r²SCAN+rVV10 shifted to the HSE06 gap predicts that monoclinic AgPSe$_{4}$ (C2/c) has a refractive index at long wavelengths of 2.73, an electronic permittivity of 7.43, a refractive index at 589 nm of 3.15, a birefringence at long wavelengths of 0.397, a birefringence at 589 nm of 0.463 and an onset of direct absorption at 1 per μm of 1.73 eV.

rSCAN gives hexagonal SnMoS$_{2}$Se$_{2}$ (P$\bar{6}$m2) (at the lattice parameters of TiMoS$_{2}$Se$_{2}$) a calculated band gap of 0.3 eV.

r2SCAN predicts that orthorhombic CaFe$_{2}$SiC (Cmcm) has a field gradient Vzz (Si) of 2.96 ×10²¹ V/m², a field gradient's asymmetry (Si) of 0.56, a field gradient Vzz (C) of -2.87 ×10²¹ V/m² and a field gradient's asymmetry (C) of 0.25.

r2SCAN predicts that Cs2As2OF10 (P21/m) has an electrons per atom (filled shells, O 2p) of 5.0, a band centre from the valence band top (filled shells, O 2p) of -1.62 eV, an electrons per atom (filled shells, F 2p) of 5.6 and a band centre from the valence band top (filled shells, F 2p) of -2.55 eV.

SevenNet-0 (machine-learned potential) gives the (100) surface of SrRuP (P4/nmm) (10.0 Å film) a surface energy of 0.8 J/m2.

r2SCAN predicts that TiNbAu6 (C2/m) has a states at the Fermi level per eV per atom of its element (Ti 3d) of 1.46, a states at the Fermi level per eV per atom of its element (Nb 4d) of 1.32 and a states at the Fermi level per eV per atom of its element (Au 5d) of 0.10.

r2SCAN gives a (100)-oriented cubic TiMnFeGe surface (F$\bar{4}$3m) (TiGe termination above MnFe and, on the other side, MnFe termination above TiGe) a mean surface energy of 1.65 J/m² and a mean tensile surface stress averaged over directions of 2.8 N/m.

r2SCAN predicts that tetragonal Y$_{3}$Ru$_{2}$Tl (P4/mmm) has an absorption of a small sphere in water (400 to 700 nm) of 18 μm²/μm³ and an absorption of a small sphere in water (700 to 1350 nm) of 6.3 μm²/μm³.

r²SCAN+U gives TaMo2O6 (P42nm) an energy of formation of -2.5 eV/atom.

r2SCAN predicts that rhombohedral Ca$_{3}$Pt$_{8}$Au (R3m) has an electrons per atom (filled shells, Pt 5d) of 9.1, a band centre from the Fermi level (filled shells, Pt 5d) of -3.18 eV, an electrons per atom (filled shells, Au 5d) of 9.8 and a band centre from the Fermi level (filled shells, Au 5d) of -3.64 eV.

r²SCAN with HSE06 band edges gives O-site F in hexagonal perovskite Ba$_{5}$Ta$_{4}$O$_{15}$ (Wyckoff 6i, x = 0.16, y = 0.84, z = 0.39, growth conditions giving the defect its lowest formation energy) (remark: further charges may be stable) a formation energy with Fermi level at valence band top (charge +1) of -3.54 eV and a formation energy with Fermi level at valence band top (charge 0) of 0.60 eV.

r2SCAN gives tetragonal Y$_{5}$NiRu$_{4}$ (P4/mmm) a permittivity at 633 nm (ε1) of -3.3 and a permittivity at 633 nm (ε2) of 11.

r2SCAN predicts that tetragonal Ga$_{3}$NAs$_{2}$ (I$\bar{4}$m2) (remark: without LO-TO splitting) has a top optical phonon of 452 cm-1.

PBE0 predicts that Ge on La's site next to a vacancy of O in hexagonal La2O3 (P-3m1) has a transition level above valence band (+3/+1) of 3.25 eV, a transition level above valence band (+1/-1) of 4.48 eV and a transition level above valence band (-1/-3) of 4.69 eV.

r²SCAN with HSE06 band edges predicts that Ga-site Si in rhombohedral CdGaAsS (R3m) has a transition level below conduction band (+1/0) of 0.01 eV.

r²SCAN+rVV10 gives tetragonal CsAgCdTe$_{2}$ (I$\bar{4}$m2) a bulk modulus of 25 GPa.